At the r²SCAN level, Fe2Pd6Zn [Fmmm] shows a Fe 3d partial density of states at the Fermi level per eV per Fe atom of 0.54, a Pd 4d partial density of states at the Fermi level per eV per Pd atom of 0.20 and a Zn 3d partial density of states at the Fermi level per eV per Zn atom of 0.006.
According to r²SCAN, NaCl-type DyS has a Dy 5d partial density of states at the Fermi level per eV per Dy atom of 0.69 and a S 3p partial density of states at the Fermi level per eV per S atom of 0.077.
At the r²SCAN level, Heusler Co₂TiSn [Fm3̄m, #225] shows a Co 3d partial density of states at the Fermi level per eV per Co atom of 0.13, a Ti 3d partial density of states at the Fermi level per eV per Ti atom of 0.41, a Sn 5s partial density of states at the Fermi level per eV per Sn atom of 0.006 and a Sn 5p partial density of states at the Fermi level per eV per Sn atom of 0.092.
At the r²SCAN level, VRh₅Zn₄ [P4/mmm, #123] shows a V 3d partial density of states at the Fermi level per eV per V atom of 1.51, a Rh 4d partial density of states at the Fermi level per eV per Rh atom of 0.61 and a Zn 3d partial density of states at the Fermi level per eV per Zn atom of 0.017.